CmSiO4 (I4_1/amd) was studied in DFT-r2SCAN, where its ε″ (interband, 0.5 eV) equals 15, its ε″ (interband, 0.75 eV) equals 10, its ε″ (interband, 1 eV) equals 7.8, its ε″ (interband, 1.25 eV) equals 3.2, its ε″ (interband, 1.5 eV) equals 3.2 and its ε″ (interband, 2 eV) equals 1.9.
Within r2SCAN+rVV10, Al2NaRbCl8 (R-3) is found to have a basal-plane hole effective mass of 13 m_e and a hole effective mass along the c axis of 7.4 m_e.
Within PBEsol+DMFT at 600 K with a fixed double counting, CoNb2B2 (P4/mbm) is found to have a magnetic-ion contribution to the states at the poorer edge of the DMFT gap (0 if there is no gap or a wide band sets it) of 0.00 %.
β-W was studied in DFT-r2SCAN, where its C11 equals 629 GPa, its C12 equals 159 GPa and its C44 equals 103 GPa.
PdSrP (P-6m2) was studied in DFT-PBEsol, where its bulk elastic modulus equals 83 GPa.
W2Ag2O7 (P-1) was studied in DFT-r2SCAN, where its C24 equals -2.5 GPa, its C25 equals 4.2 GPa, its C26 equals 18.0 GPa, its C34 equals 18.7 GPa, its C35 equals 21.7 GPa and its C36 equals 15.6 GPa.
The V_Si–F_O pair in zircon (ZrSiO4) was studied in DFT-r2SCAN (remark: F_O–v_Si(+1) can rearrange into a lower defect; the host may rearrange around F_O–v_Si(+1); F_O–v_Si can rearrange into a lower defect), where its (+1/0) charge transition level above the VBM equals 1.05 eV.
triclinic Mg2V2O7(001) covered by cubic Ta(110) was studied in r2SCAN+rVV10 (remark: this method failed a lab check: work of separation), where its ideal work of separation (W_sep) equals 2.86 J/m^2.
Within DFT-r2SCAN, alpha-GaAgO2 (11-20) (GaAgO2-terminated, with GaAgO2 beneath) is found to have a surface energy γ of 1.12 J/m^2.
La4ZnAl3 (R-3m) was studied in DFT-r2SCAN, where its V/N equals 27.5 Å³/atom.
Within r2SCAN+rVV10, InAlSe3 (P61) is found to have a B/G of 1.84, a v_l of 3.47 km/s, a shear-wave speed c_s of 1.95 km/s, an average acoustic velocity of 2.17 km/s, a Debye temperature of 217 K and a minimum lattice thermal conductivity κ_min of 0.46 W/mK.
Within HSE06 + spin-orbit coupling, holes in TlAu3Rb2 (Pmma) is found to have a peak τ-scaled power factor σS²/τ at 300 K of 0.13 ×10¹⁰ W/(m K² s), a peak τ-scaled power factor σS²/τ at 600 K of 0.31 ×10¹⁰ W/(m K² s) and a peak τ-scaled power factor σS²/τ at 900 K of 0.77 ×10¹⁰ W/(m K² s).